## KYbSiS₄ (P2₁)
DFT (r2SCAN) results
elastic stiffness constant C11: 76.0 GPa
elastic stiffness constant C12: 14.3 GPa
elastic stiffness constant C13: 11.4 GPa
elastic stiffness constant C22: 64.8 GPa
elastic stiffness constant C23: 9.9 GPa
elastic stiffness constant C33: 39.5 GPa